At the r²SCAN level, Rh₆CrMo (P4/mmm) shows a wavelength (dip in reflectance) of 500 nm and a reflectance (dip in reflectance) of 68 %. According to r²SCAN, CuIr₃Y₂ (R3̄m) has a wavelength (dip in reflectance) of 570 nm and a reflectance (dip in reflectance) of 53 %. At the r²SCAN level, Rh₄ZrSr₂Sb₃ (P4̄m2) shows a wavelength (dip in reflectance) of 550 nm and a reflectance (dip in reflectance) of 41 %. At the r²SCAN level, ScHfZn (I4mm) shows a wavelength (dip in reflectance) of 460 nm and a reflectance (dip in reflectance) of 47 %. At the r²SCAN level, TaTi₇N₈ (Fm3̄m) shows a wavelength (dip in reflectance) of 400 nm and a reflectance (dip in reflectance) of 12 %. According to r²SCAN, CaZr4N5 (Immm) has a wavelength (dip in reflectance) of 440 nm and a reflectance (dip in reflectance) of 8 %. According to r²SCAN, MnB₄ (Immm) has a wavelength (dip in reflectance) of 720 nm and a reflectance (dip in reflectance) of 38 %. At the r²SCAN level, InRhNiSc (F4̄3m) shows a wavelength (dip in reflectance) of 500 nm and a reflectance (dip in reflectance) of 41 %. At the r2SCAN+rVV10 level, GaInAu₂Te₄ (I4̄) shows a wavelength (dip in reflectance) of 510 nm and a reflectance (dip in reflectance) of 30 %. At the r²SCAN level, Zn₁₂Sr (I4/mmm) shows a wavelength (dip in reflectance) of 720 nm and a reflectance (dip in reflectance) of 71 %. According to r²SCAN, Nb₂GeC MAX phase has a wavelength (dip in reflectance) of 570 nm and a reflectance (dip in reflectance) of 48 %. At the r²SCAN level, Sc4IrPd2Ag (R-3m) shows a wavelength (dip in reflectance) of 420 nm and a reflectance (dip in reflectance) of 25 %. At the r²SCAN level, Hf₂Mg (I4/mmm) shows a wavelength (dip in reflectance) of 430 nm and a reflectance (dip in reflectance) of 52 %. At the r²SCAN level, Ir₃W₂Nb (P4/mmm) shows a wavelength (dip in reflectance) of 410 nm and a reflectance (dip in reflectance) of 56 %. At the r²SCAN level, Sn₂Ga₃IrY₃ (P6̄2m) shows a wavelength (dip in reflectance) of 420 nm and a reflectance (dip in reflectance) of 49 %. According to r²SCAN, LuCuSn (P63/mmc) has a wavelength (dip in reflectance) of 460 nm and a reflectance (dip in reflectance) of 36 %.